{"formula": "Ni1 Pt2 Zn1", "sg": "I4/mmm, tetragonal", "xc": "r²SCAN", "Ni-site μ_spin magnitude (incl. SOC) [μ_B]": 1.03, "Pt-site μ_spin magnitude (incl. SOC) [μ_B]": 0.20, "net spin magnetic moment including spin–orbit interaction [μB per formula unit]": 1.35}
{"formula": "Ca2 Pd1 Pt8 Sr1", "sg": "R-3m, rhombohedral", "xc": "r²SCAN", "ρλ figure of merit along the worst transport axis [×10⁻¹⁶ Ω m²]": 34.7}
{"formula": "LiGaO2", "sg": "Pna21", "case": "(110) surface, ending in LiO over Li", "xc": "r²SCAN", "change in distance of the outermost O atoms from the slab midplane on relaxation [angstrom]": 0.09, "change in distance of the outermost Li atoms from the slab midplane on relaxation [angstrom]": 0.08}
{"formula": "SiS2", "sg": "I212121", "xc": "r²SCAN shifted to the HSE06 gap", "E_onset (direct absorption, α = 1/μm) [eV]": 4.08, "computed energy difference ΔE (absorption onset minus band gap) [eV]": 0.55, "E_onset (direct absorption, α = 10/μm) [eV]": 4.44, "α at 589 nm (direct transitions only) [per μm]": 0.00, "ideal solar cell efficiency for a 0.5 μm thick absorber with direct absorption only [%]": 0.0}
{"formula": "Cd1 F6 Pd1", "sg": "R-3, rhombohedral", "case": "native fluorine interstitial (F(i)), in the growth regime where the defect forms most readily", "xc": "r²SCAN with HSE06 band edges", "formation energy with the Fermi level at midgap [eV]": 1.94}
{"formula": "Ti2IrNi3", "sg": "R-3m", "xc": "GGA-PBEsol", "single-crystal elastic constant C33 [GPa]": 359.2, "single-crystal elastic constant C44 [GPa]": 104.2, "bulk resistivity × MFP, directional mean [10⁻¹⁶ Ω m²]": 12.43, "basal-plane ρλ [10⁻¹⁶ Ω m²]": 13.40, "ρλ product along [001] [10⁻¹⁶ Ω m²]": 10.85, "ν (Hill average)": 0.300}
{"formula": "F2 O6 P2 Zr1", "sg": "P-3m1, trigonal", "case": "atomically thin sheet, layer count 2", "xc": "SevenNet-l3i5+D3(BJ) (machine-learned potential)", "cleavage energy [J m⁻²]": 0.30}
{"formula": "Hf1 Mg2 Pd4 Sc1", "sg": "R-3m, rhombohedral", "xc": "r²SCAN", "plasma energy ħω_p [eV]": 5.99, "root-mean-square Fermi velocity [×10⁵ m/s]": 6.40, "λ × ρ0 [×10⁻¹⁶ Ω m²]": 9.20, "lowest free-carrier plasma energy [eV]": 5.97, "ωp,max [eV]": 6.03, "product of resistivity and electron mean free path along the most favourable axis [×10⁻¹⁶ Ω m²]": 9.08}
{"formula": "HfNi14Ga", "sg": "P4/mmm", "xc": "r²SCAN", "density of states at the Fermi level [per eV per atom]": 1.08}
{"formula": "O2 S1", "sg": "P1, triclinic", "case": "external pressure of 0.5 GPa", "xc": "rVV10", "lowest ω_opt(Γ) (< 0 if imaginary) [cm-1]": 58.89}
{"formula": "B4 Ba2 O11 Sc2", "sg": "C2/c, monoclinic", "case": "holes in the valence band", "xc": "r²SCAN+SOC", "thermopower S with 1e+18 carriers/cm³ at 600 K [uV/K]": 739, "thermopower S with 1e+19 carriers/cm³ at 600 K [uV/K]": 541, "thermopower S with 1e+20 carriers/cm³ at 600 K [uV/K]": 342, "thermopower S with 1e+21 carriers/cm³ at 600 K [uV/K]": 143}
{"formula": "O4 Sc1 Ta1", "sg": "I4_1/a, tetragonal", "xc": "evGW@r²SCAN", "computed band gap [eV]": 6.38}
{"formula": "Al1 Y7", "sg": "Fm-3m, cubic", "xc": "r²SCAN", "G-modulus [GPa]": 24.5, "Young's modulus E [GPa]": 61.7, "Poisson's ratio ν": 0.26, "calculated density [g/cm^3]": 4.38, "bulk modulus [GPa]": 42.4, "universal anisotropic index": 1.5}
{"formula": "I4 Na1 Sb1", "sg": "C2/m, monoclinic", "xc": "AMSET without the carriers' screening of phonons (r²SCAN's bands fitted to HSE06's, with spin-orbit coupling)", "POP share of the total hole scattering rate at 600 K (pure crystal) [%]": 96, "best-to-worst-axis S²σ ratio at 600 K from AMSET, at the hole concentration that maximises the best-axis S²σ": 1.3, "p-type PF_max (AMSET, best axis, 600 K) [μW/(cm K²)]": 2.0, "electrical conductivity σ computed with AMSET for 10¹⁹ cm⁻³ hole doping at 600 K [S/cm]": 1, "hole mobility at p = 10¹⁹ cm⁻³ and 600 K (AMSET) [cm2/V·s]": 1}
{"formula": "Ba3 Cu2 O5 S2 Sc2", "sg": "I4/mmm, tetragonal", "xc": "r²SCAN", "electron density-of-states effective mass [m0]": 0.55, "conduction-band effective DOS at 300 K [cm⁻³]": 1e+19, "CB1–CB2 separation [eV]": 0.31, "hole eff. mass [m0]": 1.4, "hole DOS mass mdh [m0]": 3.6, "Nv at 300 K [cm⁻³]": 1.7e+20}
{"formula": "Mg2IrCu3", "sg": "R-3m", "xc": "r²SCAN", "ρλ figure of merit along the worst transport axis [×10⁻¹⁶ Ω m²]": 14.3}